DFT results

SevenNet-0 (machine-learned potential) run on Zr3Pb (#63) (remark: doubtful) finished: lowest q = 0 optical phonon frequency ν_opt (minus sign if imaginary) = 57.31 cm-1
HSEsol run on FrCs3Cl4 (Cmmm) finished: lowest q = 0 optical phonon frequency ν_opt (minus sign if imaginary) = 27.83 cm-1